Calculated properties

- NbMo in No. 65: PBEsol cell volume (Z = 2) 65.01 Å³, volume per atom 16.25 Å³
- TaSnS4 in No. 10: rev-vdW-DF2 cell volume (Z = 1) 131.9 Å³